[r2SCAN+U] FeTiO3 (P-1): conventional cell volume = 105.6 Å³, number of atoms in the cell = 10
[PBE] Mg6GaAl3O12 (#8): cell volume V = 482.3 Å³, number of formula units Z = 2
[PBEsol] CsLaCdSe3 (Cmcm): unit-cell volume (Z = 4) = 791.3 Å³
[PBE] KBaHg2 (Fm-3m): unit-cell volume = 587.4 Å³, number of formula units Z = 4
[r2SCAN] Ag4LiI5 (#166): cell volume (hexagonal axes) = 856.3 Å³, number of formula units Z = 3
[PBE] beta-tin-type indium monoantimonide (#119): cell volume = 113.4 Å³, number of atoms in the cell = 4
[r2SCAN] Rh2Al2Sn (#164): cell volume = 83.63 Å³, number of atoms in the cell = 5, volume per atom = 16.73 Å³
[r2SCAN-L] hcp Cr (P63/mmc): volume of the unit cell (2 atoms) = 23.26 Å³
[LDA] Sc2SeS (#166): volume of the conventional unit cell (hexagonal axes) = 213.7 Å³, number of atoms in the cell = 12
[SevenNet-l3i5 (machine-learned potential)] Mg3HfTiMnN6 (C2): cell volume (Z = 2) = 244.0 Å³, volume per atom = 10.16 Å³
[r2SCAN+D3(BJ)] Mg2SbS2 (P63/mmc): cell volume V = 239.4 Å³, number of atoms in the cell = 10, volume per atom = 23.94 Å³
[r2SCAN0] BaSr7Zr8(BO3)16 (#148): unit cell volume (hexagonal axes) = 2933 Å³, number of formula units Z = 3
[r2SCAN] SrPrCrO4 (#107): volume of the unit cell (Z = 2) = 183.1 Å³
[r2SCAN] Gd3PbC (#221): unit-cell volume (5 atoms) = 122.6 Å³, volume per atom = 24.52 Å³
[PBE+D4] defect chalcopyrite cadmium gallium telluride: unit cell volume (Z = 2) = 443.2 Å³, volume per atom = 31.66 Å³
[r2SCAN] KTlCr2O8 (#147): cell volume (Z = 1) = 187.1 Å³, volume per atom = 15.59 Å³